Computed values

Within DFT-r2SCAN, Lu3 O7 Ta1 [P-1, triclinic] is found to have a DOS effective mass m_d* of the conduction band of 3.9 m₀, a CB effective density of states at room temperature of 1.9e+20 cm⁻³, an energy difference between the first and second conduction bands of 0.12 eV, an effective mass of a hole (m*_h) of 2.6 m₀, a m_dh* of 3.2 m₀ and a valence-band effective DOS at room temperature of 1.4e+20 cm⁻³.
CsTbCdTe3 [Cmcm] was studied in r²SCAN+rVV10, where its DOS effective mass m_d* of the conduction band equals 0.84 m₀, its CB effective density of states at room temperature equals 1.9e+19 cm⁻³, its energy difference between the first and second conduction bands equals 0.16 eV, its effective mass of a hole (m*_h) equals 0.49 m₀, its m_dh* equals 0.73 m₀ and its valence-band effective DOS at room temperature equals 1.6e+19 cm⁻³.
Within r²SCAN+rVV10, PCl5 [C2/m] is found to have a DOS effective mass m_d* of the conduction band of 1.8 m₀, a CB effective density of states at room temperature of 6.2e+19 cm⁻³, an energy difference between the first and second conduction bands of 0.38 eV, an effective mass of a hole (m*_h) of 11 m₀, a m_dh* of 14 m₀ and a valence-band effective DOS at room temperature of 1.3e+21 cm⁻³.
La6 S12 U1 [R-3, rhombohedral] was studied in r²SCAN+rVV10, where its DOS effective mass m_d* of the conduction band equals 21 m₀, its CB effective density of states at room temperature equals 2.4e+21 cm⁻³, its energy difference between the first and second conduction bands equals 0.33 eV, its effective mass of a hole (m*_h) equals 4.9 m₀, its m_dh* equals 11 m₀ and its valence-band effective DOS at room temperature equals 9.8e+20 cm⁻³.
Within DFT-r2SCAN, Na4 Pu3 Rh1 S8 [R-3m, rhombohedral] is found to have a DOS effective mass m_d* of the conduction band of 0.79 m₀, a CB effective density of states at room temperature of 1.8e+19 cm⁻³, an energy distance to the next-lowest conduction band with the same spin orientation of 0.92 eV, an exchange splitting between the conduction band minima of the two spin channels of 0.10 eV, a m_dh* of 21 m₀ and a valence-band effective DOS at room temperature of 2.4e+21 cm⁻³.
Within r²SCAN+rVV10, C15H12MoN2O6 [P-1, triclinic] is found to have a DOS effective mass m_d* of the conduction band of 13 m₀, a CB effective density of states at room temperature of 1.1e+21 cm⁻³, an energy difference between the first and second conduction bands of 0.17 eV, an effective mass of a hole (m*_h) of 1.8 m₀, a m_dh* of 2.5 m₀ and a valence-band effective DOS at room temperature of 9.7e+19 cm⁻³.
Within r²SCAN+rVV10, Si(NH3)2F4·2NH3 [Cmce, orthorhombic] is found to have a DOS effective mass m_d* of the conduction band of 0.56 m₀, a CB effective density of states at room temperature of 1e+19 cm⁻³, an energy difference between the first and second conduction bands of 0.73 eV, an effective mass of a hole (m*_h) of 6.0 m₀, a m_dh* of 12 m₀ and a valence-band effective DOS at room temperature of 1e+21 cm⁻³.
As1 C1 Cs2 Mn1 O7 [P21/m, monoclinic] was studied in r²SCAN+U, where its DOS effective mass m_d* of the conduction band equals 12 m₀, its CB effective density of states at room temperature equals 1.1e+21 cm⁻³, its energy distance to the next-lowest conduction band with the same spin orientation equals 0.00 eV, its effective mass of a hole (m*_h) equals 11 m₀, its m_dh* equals 14 m₀ and its valence-band effective DOS at room temperature equals 1.3e+21 cm⁻³.